Simulation summary

1. Mo3Ta2W (Cmm2, #35): SevenNet-l3i5 (machine-learned potential) unit cell volume 199.6 Å³, number of formula units Z 2, volume per atom 16.64 Å³
2. ordered NaMg0.5Zn0.5Sb0.5As0.5 (Pmm2, #25): AM05 unit cell volume 144.4 Å³, number of atoms in the cell 6
3. LiMnO2 (C2/c): r²SCAN+U unit-cell volume 147.7 Å³, number of formula units Z 4, volume per atom 9.230 Å³
4. In4Mn3PdY2 (P-4m2, #115): hybrid DFT (HSE06) cell volume V (Z = 1) 227.6 Å³
5. IrRuCuAl (F-43m): DFT (PBEsol) cell volume (Z = 4) 207.1 Å³
6. Mg2SnGeN4 (I-4): hybrid DFT (HSE06) unit cell volume 203.9 Å³, number of formula units Z 2, volume per atom 12.75 Å³
7. NaGdTi16Ge14O48 (R3): r²SCAN+U+rVV10 volume of the unit cell (hexagonal axes) 3202 Å³, number of atoms in the cell 240
8. Bi6O12Te (R-3, #148): MS2 cell volume (hexagonal axes, 57 atoms) 874.4 Å³
9. Zn3CrN4 (Pmn21): DFT (r2SCAN) conventional cell volume (16 atoms) 180.5 Å³, volume per atom 11.28 Å³
10. AgAl8CoNi4 (P2/m, #10): DFT (PBEsol) volume of the unit cell 188.2 Å³, number of atoms in the cell 14
11. CuO3Zn2 (P3m1, #156): SevenNet-0 (machine-learned potential) cell volume V 146.2 Å³, number of formula units Z 2
12. F3H2NZn2 (C2, #5): r²SCAN+rVV10 unit cell volume (Z = 2) 155.7 Å³, volume per atom 9.730 Å³